Simulation summary

formula  space group  functional  result
HfZr₂Pd₄Sb₄  I4̄2m  HSE06+SOC  intrinsic σ/τ at 600 K 0.0026 ×10¹⁸ per Ω m s; intrinsic σ/τ at 900 K 0.071 ×10¹⁸ per Ω m s
Nb₂Ru₃Si₂  R3m  HSE06+SOC  intrinsic σ/τ at 600 K 0.015 ×10¹⁸ per Ω m s; intrinsic σ/τ at 900 K 0.25 ×10¹⁸ per Ω m s
BaYAuSe₃  Cmcm  HSE06+SOC  intrinsic a-axis conductivity per unit relaxation time (σa/τ) at T = 900 K 7e-05 ×10¹⁸ per Ω m s; σbb/τ at zero doping and T = 900 K 2.1e-05 ×10¹⁸ per Ω m s; σc/τ (undoped, 900 K) 2.9e-05 ×10¹⁸ per Ω m s
Sr₂CuZn₂P₃  P6₃/mmc  HSE06+SOC  intrinsic a-axis conductivity per unit relaxation time (σa/τ) at T = 600 K 0.0040 ×10¹⁸ per Ω m s; intrinsic a-axis conductivity per unit relaxation time (σa/τ) at T = 900 K 0.11 ×10¹⁸ per Ω m s